Simulation summary

formula, space group, theory, result
monoclinic Ni₈V₂Ge, C2/m, r2SCAN meta-GGA, "electrons per atom (filled shells, Ge 4p) 3.2; band centre from the Fermi level (filled shells, Ge 4p) -4.83 eV"
monoclinic PuInSr₂O₆, P2₁/c, r2SCAN+U, "electrons per atom (filled shells, In 5s) 0.6; band centre from the valence band top (filled shells, In 5s) -5.27 eV; electrons per atom (filled shells, In 5p) 0.7; band centre from the valence band top (filled shells, In 5p) -3.40 eV; electrons per atom (filled shells, Pu 6d) 1.6; band centre from the valence band top (filled shells, Pu 6d) -3.10 eV"
orthorhombic HgBa₂S₃, Pnma, r2SCAN+rVV10, "electrons per atom (filled shells, Ba 5p) 6.0; band centre from the valence band top (filled shells, Ba 5p) -11.96 eV; electrons per atom (filled shells, Hg 5d) 9.9; band centre from the valence band top (filled shells, Hg 5d) -6.32 eV; electrons per atom (filled shells, S 3p) 5.3; band centre from the valence band top (filled shells, S 3p) -1.42 eV"
glaserite-type Na₂BaMgP₂O₈, P-3m1, r2SCAN meta-GGA, "electrons per atom (filled shells, Ba 5p) 5.9; band centre from the valence band top (filled shells, Ba 5p) -10.03 eV; electrons per atom (filled shells, P 3p) 1.1; band centre from the valence band top (filled shells, P 3p) -4.80 eV; electrons per atom (filled shells, O 2p) 5.2; band centre from the valence band top (filled shells, O 2p) -2.50 eV"
orthorhombic C₆H₄B₂O₄, Pbca, r2SCAN+rVV10, "electrons per atom (filled shells, C 2p) 2.6; band centre from the valence band top (filled shells, C 2p) -5.44 eV; electrons per atom (filled shells, H 1s) 0.8; band centre from the valence band top (filled shells, H 1s) -5.37 eV; electrons per atom (filled shells, B 2p) 1.4; band centre from the valence band top (filled shells, B 2p) -5.29 eV"
tetragonal La₂O₂ICl, P4mm, r2SCAN meta-GGA, "electrons per atom (filled shells, I 5p) 5.3; band centre from the valence band top (filled shells, I 5p) -1.10 eV; electrons per atom (filled shells, Cl 3p) 5.5; band centre from the valence band top (filled shells, Cl 3p) -2.18 eV"
orthorhombic Ce₄SiBr₆, Pbam, r2SCAN+U, "electrons per atom (filled shells, Ce 5d) 1.9; band centre from the Fermi level (filled shells, Ce 5d) -3.16 eV; electrons per atom (filled shells, Ce 4f) 1.2; band centre from the Fermi level (filled shells, Ce 4f) -1.40 eV; electrons per atom (filled shells, Si 3p) 3.0; band centre from the Fermi level (filled shells, Si 3p) -1.70 eV"
orthorhombic MnCu₃Se₂S₂, Cmm2, r2SCAN meta-GGA, "electrons per atom (filled shells, Cu 3d) 9.6; band centre from the valence band top (filled shells, Cu 3d) -2.71 eV; electrons per atom (filled shells, Mn 3d) 5.6; band centre from the valence band top (filled shells, Mn 3d) -3.17 eV; electrons per atom (filled shells, Se 4p) 4.6; band centre from the valence band top (filled shells, Se 4p) -3.52 eV"
hexagonal AlGa₄Mg, P-6m2, r2SCAN meta-GGA, "electrons per atom (filled shells, Ga 4s) 1.1; band centre from the Fermi level (filled shells, Ga 4s) -6.62 eV; electrons per atom (filled shells, Ga 4p) 2.3; band centre from the Fermi level (filled shells, Ga 4p) -3.84 eV; electrons per atom (filled shells, Al 3p) 1.6; band centre from the Fermi level (filled shells, Al 3p) -4.93 eV"
tetragonal Sn₃AgK₃Se₈, P4/nbm, r2SCAN+rVV10, "electrons per atom (filled shells, K 3p) 6.0; band centre from the valence band top (filled shells, K 3p) -13.31 eV; electrons per atom (filled shells, Ag 4d) 9.9; band centre from the valence band top (filled shells, Ag 4d) -2.79 eV; electrons per atom (filled shells, Sn 5s) 1.3; band centre from the valence band top (filled shells, Sn 5s) -7.90 eV"
monoclinic RhCo₃As₄, Pm, r2SCAN meta-GGA, "electrons per atom (filled shells, Co 3d) 8.0; band centre from the Fermi level (filled shells, Co 3d) -2.13 eV; electrons per atom (filled shells, Rh 4d) 8.2; band centre from the Fermi level (filled shells, Rh 4d) -3.45 eV; electrons per atom (filled shells, As 4s) 1.7; band centre from the Fermi level (filled shells, As 4s) -12.16 eV"
Hf6ZnAl, P4/mmm, r2SCAN meta-GGA, "electrons per atom (filled shells, Hf 5d) 3.2; band centre from the Fermi level (filled shells, Hf 5d) -1.66 eV; electrons per atom (filled shells, Zn 3d) 9.9; band centre from the Fermi level (filled shells, Zn 3d) -6.99 eV; electrons per atom (filled shells, Al 3p) 2.5; band centre from the Fermi level (filled shells, Al 3p) -2.55 eV"
AgIrBr4, C2/m, r2SCAN+rVV10, "electrons per atom (filled shells, Ag 4d) 9.9; band centre from the valence band top (filled shells, Ag 4d) -2.76 eV; electrons per atom (filled shells, Ir 5d) 7.6; band centre from the valence band top (filled shells, Ir 5d) -3.04 eV; electrons per atom (filled shells, Br 4p) 5.3; band centre from the valence band top (filled shells, Br 4p) -3.78 eV"
monoclinic Zn₄Sr₃Ge₂, C2/m, r2SCAN meta-GGA, "electrons per atom (filled shells, Zn 3d) 10; band centre from the Fermi level (filled shells, Zn 3d) -7.43 eV; electrons per atom (filled shells, Ge 4s) 1.7; band centre from the Fermi level (filled shells, Ge 4s) -8.26 eV; electrons per atom (filled shells, Ge 4p) 4.3; band centre from the Fermi level (filled shells, Ge 4p) -1.97 eV"
tetragonal Sn₃Rh₄Sr₂Sb, P-4m2, r2SCAN meta-GGA, "electrons per atom (filled shells, Rh 4d) 8.6; band centre from the Fermi level (filled shells, Rh 4d) -2.42 eV; electrons per atom (filled shells, Sn 5s) 1.5; band centre from the Fermi level (filled shells, Sn 5s) -7.85 eV; electrons per atom (filled shells, Sn 5p) 2.8; band centre from the Fermi level (filled shells, Sn 5p) -3.05 eV"
triclinic Lu₄B₃C₄, P-1, r2SCAN meta-GGA, "electrons per atom (filled shells, Lu 5d) 2.0; electrons per atom (filled shells, Lu 4f) 14; band centre from the Fermi level (filled shells, Lu 4f) -4.12 eV; electrons per atom (filled shells, B 2p) 2.3; electrons per atom (filled shells, C 2p) 3.4; band centre from the Fermi level (filled shells, C 2p) -3.29 eV"
monoclinic ZnAgCaCl₅, C2/c, r2SCAN+rVV10, "electrons per atom (filled shells, Ag 4d) 9.9; band centre from the valence band top (filled shells, Ag 4d) -1.23 eV; electrons per atom (filled shells, Zn 3d) 10; band centre from the valence band top (filled shells, Zn 3d) -5.53 eV; electrons per atom (filled shells, Cl 3p) 5.7; band centre from the valence band top (filled shells, Cl 3p) -2.10 eV"
orthorhombic CuRb₂Br₃, Pnma, r2SCAN+rVV10, "electrons per atom (filled shells, Rb 4p) 6.0; band centre from the valence band top (filled shells, Rb 4p) -10.83 eV; electrons per atom (filled shells, Cu 3d) 9.9; band centre from the valence band top (filled shells, Cu 3d) -0.62 eV; electrons per atom (filled shells, Br 4p) 5.7; band centre from the valence band top (filled shells, Br 4p) -3.07 eV"
tetragonal Al₈Fe₄Yb, I4/mmm, r2SCAN meta-GGA, "electrons per atom (filled shells, Yb 5d) 2.4; band centre from the Fermi level (filled shells, Yb 5d) -3.20 eV; electrons per atom (filled shells, Yb 4f) 13.7; band centre from the Fermi level (filled shells, Yb 4f) -0.41 eV; electrons per atom (filled shells, Fe 3d) 6.9; band centre from the Fermi level (filled shells, Fe 3d) -2.32 eV"
monoclinic AuCoSc₄, C2/c, r2SCAN meta-GGA, "electrons per atom (filled shells, Sc 3d) 1.9; band centre from the Fermi level (filled shells, Sc 3d) -1.45 eV; electrons per atom (filled shells, Co 3d) 8.0; band centre from the Fermi level (filled shells, Co 3d) -1.92 eV; electrons per atom (filled shells, Au 5d) 9.5; band centre from the Fermi level (filled shells, Au 5d) -5.17 eV"
tetragonal ZrSb₄O₁₂, I4/mmm, r2SCAN meta-GGA, "electrons per atom (filled shells, Zr 4d) 1.6; band centre from the valence band top (filled shells, Zr 4d) -3.65 eV; electrons per atom (filled shells, Sb 5s) 0.6; band centre from the valence band top (filled shells, Sb 5s) -8.39 eV; electrons per atom (filled shells, Sb 5p) 1.0; band centre from the valence band top (filled shells, Sb 5p) -5.03 eV"
tetragonal Ga₅CoU, P4/mmm, r2SCAN meta-GGA, "electrons per atom (filled shells, Ga 4s) 1.0; band centre from the Fermi level (filled shells, Ga 4s) -6.32 eV; electrons per atom (filled shells, Ga 4p) 1.9; band centre from the Fermi level (filled shells, Ga 4p) -3.38 eV"
monoclinic Sr₂OSe, P2₁/c, r2SCAN+rVV10, "electrons per atom (filled shells, O 2p) 5.4; band centre from the valence band top (filled shells, O 2p) -1.08 eV; electrons per atom (filled shells, Se 4p) 5.4; band centre from the valence band top (filled shells, Se 4p) -0.96 eV"
tetragonal Rh₃CrSr₈O₁₆, I-42m, r2SCAN meta-GGA, "electrons per atom (filled shells, Cr 3d) 4.0; band centre from the Fermi level (filled shells, Cr 3d) -3.29 eV; electrons per atom (filled shells, Rh 4d) 6.9; band centre from the Fermi level (filled shells, Rh 4d) -3.68 eV; electrons per atom (filled shells, O 2p) 5.1; band centre from the Fermi level (filled shells, O 2p) -3.02 eV"